Calculated properties

With r2SCAN, we obtain for Th6Mn23-type Fe23Zr6 a Zr magnetic moment of -0.66 Bohr magnetons.
Calculations on monoclinic Np2ScNa3Se6 in C2/m, No. 12 with r2SCAN+rVV10 yield a Sc magnetic moment of 0.06 Bohr magnetons and a Np magnetic moment of 3.69 Bohr magnetons.
With r2SCAN+rVV10, we obtain for tetragonal BiRhBaAs in P4/nmm, No. 129 a Rh magnetic moment of 0.39 Bohr magnetons and an As magnetic moment of 0.03 Bohr magnetons.
Calculations on tetragonal Pt3Pd12Ru in P4/mmm, No. 123 with r2SCAN yield a Ru magnetic moment of 2.33 Bohr magnetons.
Calculations on tetragonal Rh5NiMn2B2 in P4/mbm, No. 127 with r2SCAN yield a Ni magnetic moment of 1.03 Bohr magnetons.
With r2SCAN, we obtain for Ca3WN3 in P63/m a Ca magnetic moment of 0.05 Bohr magnetons and a W magnetic moment of 0.04 Bohr magnetons.
Calculations on rhombohedral GdBa2SbO6 in R-3, No. 148 with r2SCAN yield a Gd magnetic moment of 6.83 Bohr magnetons.
Calculations on tetragonal NiFe5 in P4/mmm, No. 123 with r2SCAN yield a Ni magnetic moment of 0.76 Bohr magnetons.